K2NpF6 (Immm) was studied in r2SCAN meta-GGA, where its effective density of states in the valence band at 300 K equals 1.5e+21 cm⁻³, its spacing between the uppermost valence band and the next one of like spin equals 0.04 eV and its absolute VBM↑–VBM↓ separation equals 2.89 eV.

Within r2SCAN+rVV10, KCeSiS4 (P21/m) is found to have an effective density of states in the valence band at 300 K of 8.3e+20 cm⁻³, a spacing between the uppermost valence band and the next one of like spin of 0.00 eV and an absolute VBM↑–VBM↓ separation of 1.40 eV.

Within r2SCAN meta-GGA, Ba2CaCuGa2F14 (C2/c) is found to have an effective density of states in the valence band at 300 K of 1.4e+21 cm⁻³, a spacing between the uppermost valence band and the next one of like spin of 0.00 eV and an absolute VBM↑–VBM↓ separation of 0.79 eV.

C26H28Cl2CuN4O8 (P-1) was studied in r2SCAN+rVV10, where its effective density of states in the valence band at 300 K equals 5e+20 cm⁻³, its spacing between the uppermost valence band and the next one of like spin equals 0.66 eV and its absolute VBM↑–VBM↓ separation equals 0.65 eV.

trigonal NaGaUCl6 (P-31c) was studied in r2SCAN+U, where its effective density of states in the valence band at 300 K equals 6e+19 cm⁻³, its spacing between the uppermost valence band and the next one of like spin equals 0.00 eV and its absolute VBM↑–VBM↓ separation equals 0.39 eV.

Within r2SCAN meta-GGA, monoclinic HgCrNpO6 (C2/c) is found to have an effective density of states in the valence band at 300 K of 4.7e+19 cm⁻³, a spacing between the uppermost valence band and the next one of like spin of 0.17 eV and an absolute VBM↑–VBM↓ separation of 0.87 eV.

tetragonal CeCrTiO6 (P42nm) was studied in r2SCAN+U, where its effective density of states in the valence band at 300 K equals 2.6e+20 cm⁻³, its spacing between the uppermost valence band and the next one of like spin equals 0.00 eV and its absolute VBM↑–VBM↓ separation equals 0.17 eV.

Within r2SCAN meta-GGA, monoclinic Na3CrPu2Se6 (C2/m) is found to have an effective density of states in the valence band at 300 K of 1.3e+19 cm⁻³, a spacing between the uppermost valence band and the next one of like spin of 0.17 eV and an absolute VBM↑–VBM↓ separation of 1.26 eV.

cubic Ni2TiO4 (Fd-3m) was studied in r2SCAN+U, where its effective density of states in the valence band at 300 K equals 8e+19 cm⁻³, its spacing between the uppermost valence band and the next one of like spin equals 0.00 eV and its absolute VBM↑–VBM↓ separation equals 0.77 eV.

monoclinic Na2Mn2Br7 (C2/m) was studied in r2SCAN+U+rVV10, where its effective density of states in the valence band at 300 K equals 1.2e+20 cm⁻³, its spacing between the uppermost valence band and the next one of like spin equals 0.01 eV and its absolute VBM↑–VBM↓ separation equals 0.15 eV.

Within r2SCAN+U, monoclinic CsNiPdF6 (C2) is found to have an effective density of states in the valence band at 300 K of 8.3e+20 cm⁻³, a spacing between the uppermost valence band and the next one of like spin of 0.98 eV and an absolute VBM↑–VBM↓ separation of 0.83 eV.

Within r2SCAN+rVV10, monoclinic Cs2PuO2Cl4 (C2/m) is found to have an effective density of states in the valence band at 300 K of 8.7e+19 cm⁻³, a spacing between the uppermost valence band and the next one of like spin of 0.38 eV and an absolute VBM↑–VBM↓ separation of 0.45 eV.

Within r2SCAN+rVV10, triclinic La12Mn3Al4Se28 (P1) is found to have an effective density of states in the valence band at 300 K of 1e+20 cm⁻³, a spacing between the uppermost valence band and the next one of like spin of 0.01 eV and an absolute VBM↑–VBM↓ separation of 0.03 eV.

Within r2SCAN+U, rhombohedral Ni2(OH)3Cl (R-3m) is found to have an effective density of states in the valence band at 300 K of 5.8e+19 cm⁻³, a spacing between the uppermost valence band and the next one of like spin of 0.06 eV and an absolute VBM↑–VBM↓ separation of 1.08 eV.

orthorhombic SrEuO(BO3) (Pnma) was studied in r2SCAN meta-GGA, where its effective density of states in the valence band at 300 K equals 2.5e+20 cm⁻³, its spacing between the uppermost valence band and the next one of like spin equals 0.00 eV and its absolute VBM↑–VBM↓ separation equals 0.92 eV.

monoclinic InCrCl4 (C2/c) was studied in r2SCAN+U+rVV10, where its effective density of states in the valence band at 300 K equals 8.9e+19 cm⁻³, its spacing between the uppermost valence band and the next one of like spin equals 0.57 eV and its absolute VBM↑–VBM↓ separation equals 0.10 eV.

Mn3OF8 (P-1) was studied in r2SCAN+U, where its effective density of states in the valence band at 300 K equals 2.5e+20 cm⁻³, its spacing between the uppermost valence band and the next one of like spin equals 0.25 eV and its absolute VBM↑–VBM↓ separation equals 1.29 eV.

Within r2SCAN meta-GGA, Ti2FeNiBi2 (I-42d) is found to have an effective density of states in the valence band at 300 K of 1.7e+20 cm⁻³, a spacing between the uppermost valence band and the next one of like spin of 0.00 eV and an absolute VBM↑–VBM↓ separation of 0.15 eV.

Within r2SCAN+rVV10, triclinic C18H20MnN4O6S2 (P-1) is found to have an effective density of states in the valence band at 300 K of 5.1e+20 cm⁻³, a spacing between the uppermost valence band and the next one of like spin of 0.25 eV and an absolute VBM↑–VBM↓ separation of 1.55 eV.

triclinic Ca2FeNpO6 (P-1) was studied in r2SCAN+U, where its effective density of states in the valence band at 300 K equals 3.6e+20 cm⁻³, its spacing between the uppermost valence band and the next one of like spin equals 1.85 eV and its absolute VBM↑–VBM↓ separation equals 0.66 eV.

monoclinic CsPuCl5 (C2/c) was studied in r2SCAN+rVV10, where its effective density of states in the valence band at 300 K equals 1.1e+20 cm⁻³, its spacing between the uppermost valence band and the next one of like spin equals 0.00 eV and its absolute VBM↑–VBM↓ separation equals 0.57 eV.

Within r2SCAN+rVV10, monoclinic Cs3LaPu2S6 (C2/m) is found to have an effective density of states in the valence band at 300 K of 3.5e+20 cm⁻³, a spacing between the uppermost valence band and the next one of like spin of 0.00 eV and an absolute VBM↑–VBM↓ separation of 1.69 eV.

Within r2SCAN+U, tetragonal NaMnScF6 (P42nm) is found to have an effective density of states in the valence band at 300 K of 1.3e+21 cm⁻³, a spacing between the uppermost valence band and the next one of like spin of 0.00 eV and an absolute VBM↑–VBM↓ separation of 2.73 eV.

Within r2SCAN+U+rVV10, tetragonal RbLiFeBr4 (I-4) is found to have an effective density of states in the valence band at 300 K of 5.3e+20 cm⁻³, a spacing between the uppermost valence band and the next one of like spin of 0.96 eV and an absolute VBM↑–VBM↓ separation of 0.28 eV.

orthorhombic K2VBr4 (Cmmm) was studied in r2SCAN+U+rVV10, where its effective density of states in the valence band at 300 K equals 1.5e+20 cm⁻³, its spacing between the uppermost valence band and the next one of like spin equals 0.11 eV and its absolute VBM↑–VBM↓ separation equals 1.54 eV.

Within r2SCAN+U+rVV10, monoclinic CsLiMoBr6 (C2) is found to have an effective density of states in the valence band at 300 K of 1.2e+20 cm⁻³, a spacing between the uppermost valence band and the next one of like spin of 0.09 eV and an absolute VBM↑–VBM↓ separation of 0.29 eV.

triclinic MgV2O4 (P1) was studied in r2SCAN+U, where its effective density of states in the valence band at 300 K equals 4e+20 cm⁻³, its spacing between the uppermost valence band and the next one of like spin equals 0.08 eV and its absolute VBM↑–VBM↓ separation equals 0.08 eV.

Within r2SCAN+U, CaV2O(PO4)2 (Pnma) is found to have an effective density of states in the valence band at 300 K of 1.6e+20 cm⁻³, a spacing between the uppermost valence band and the next one of like spin of 0.00 eV and an absolute VBM↑–VBM↓ separation of 2.35 eV.

Within r2SCAN+U, orthorhombic YMnFeO5 (Pbam) is found to have an effective density of states in the valence band at 300 K of 2.6e+19 cm⁻³, a spacing between the uppermost valence band and the next one of like spin of 0.15 eV and an absolute VBM↑–VBM↓ separation of 0.81 eV.

monoclinic InVCl4 (C2/c) was studied in r2SCAN+U+rVV10, where its effective density of states in the valence band at 300 K equals 7.1e+19 cm⁻³, its spacing between the uppermost valence band and the next one of like spin equals 0.27 eV and its absolute VBM↑–VBM↓ separation equals 0.15 eV.

Within r2SCAN+rVV10, triclinic C10H16Cu3N10Zn (P-1) is found to have an effective density of states in the valence band at 300 K of 5.7e+20 cm⁻³, a spacing between the uppermost valence band and the next one of like spin of 0.27 eV and an absolute VBM↑–VBM↓ separation of 0.38 eV.

monoclinic KCd2MoF8 (P2/m) was studied in r2SCAN+U, where its effective density of states in the valence band at 300 K equals 8.5e+20 cm⁻³, its spacing between the uppermost valence band and the next one of like spin equals 0.04 eV and its absolute VBM↑–VBM↓ separation equals 1.87 eV.